Calculated properties

AgAuZnGeTe4 in I-4
functional: GAM
unit cell volume (16 atoms): 533.1 Å³

GeSi2N4 in I-42d
functional: PBE
volume of the unit cell: 289.5 Å³
number of atoms in the cell: 28
volume per atom: 10.34 Å³